First-principles data

* cubic Cs3SO4F (P-43m, #215): r2SCAN volume of the unit cell (9 atoms) 208.8 Å³
* monoclinic YAsTe3 (P21/m, #11): r2SCAN+rVV10 volume of the unit cell 323.5 Å³, number of atoms in the cell 10, volume per atom 32.35 Å³
* B4As3P (P-43m): GFN1-xTB (tight binding) volume of the unit cell 102.4 Å³, number of formula units Z 1
* rhombohedral NiPdRh2O6 (R3, #146): r2SCAN+U volume of the unit cell (hexagonal axes) 312.9 Å³, number of atoms in the cell 30
* triclinic Ca11Pb2Ge17O48 (P1, #1): HSE06 volume of the unit cell (78 atoms) 932.1 Å³
* cubic LuZrIr2 (Fm-3m, #225): r2SCAN volume of the unit cell 292.3 Å³, number of atoms in the cell 16, volume per atom 18.27 Å³
* tetragonal perovskite rubidium tantalate (P4mm, #99): r2SCAN+D3(BJ)-ATM volume of the unit cell 65.90 Å³, number of atoms in the cell 5
* tetragonal LaRu2BeGa2 (P4/mmm, #123): r2SCAN volume of the unit cell (Z = 1) 103.1 Å³, volume per atom 17.19 Å³
* K2CrO2 (P-3m1): BLYP volume of the unit cell (Z = 1) 101.0 Å³, volume per atom 20.19 Å³
* triclinic Na2LiMn(CO3)(PO4) (P1, #1): r2SCAN+U volume of the unit cell 298.2 Å³, number of atoms in the cell 26
* trigonal HgPbSe (P3m1, #156): r2SCAN volume of the unit cell (Z = 1) 93.38 Å³
* monoclinic Li2MnF4 (C2/m, #12): r2SCAN+U volume of the unit cell (Z = 4) 301.3 Å³
* Ba2TiMoO6 (Fm-3m): r2SCAN volume of the unit cell 518.4 Å³, number of atoms in the cell 40, volume per atom 12.96 Å³
* rhombohedral KBiO2 (R-3m, #166): PBEsol volume of the unit cell (hexagonal axes, Z = 3) 211.1 Å³, volume per atom 17.59 Å³
* L10 AuCu (P4/mmm): OFR2 volume of the unit cell 28.53 Å³, number of atoms in the cell 2
* hexagonal GdZnAl (P63/mmc, #194): r2SCAN+rVV10 volume of the unit cell 124.5 Å³, number of formula units Z 2
* tetragonal CuCoAl2 (I4/mmm, #139): MS2 volume of the unit cell 191.3 Å³, number of formula units Z 4
* monoclinic BiSb3Se4Te2 (Pm, #6): PBE+D3(BJ) volume of the unit cell (10 atoms) 283.6 Å³
* tetragonal In2GaNSb2 (P-4m2, #115): r2SCAN volume of the unit cell 305.8 Å³, number of atoms in the cell 12
* monoclinic PtNiCu2Al6 (Cm, #8): r2SCAN volume of the unit cell 294.3 Å³, number of formula units Z 2
* rhombohedral Lu4AuCu2Ga (R-3m, #166): r2SCAN volume of the unit cell (hexagonal axes, 24 atoms) 485.7 Å³
* monoclinic zirconium(IV) selenide (ZrSe2) (P21/c, #14): PBEsol volume of the unit cell (12 atoms) 272.6 Å³
* CrB-type ScGa: r2SCAN volume of the unit cell (Z = 4) 159.3 Å³, volume per atom 19.91 Å³
* Ag2AlF5 (I4mm): r2SCAN+rVV10 (remark: doubtful: this method may have relaxed the cell to another structure than the given one) volume of the unit cell 210.4 Å³, number of formula units Z 2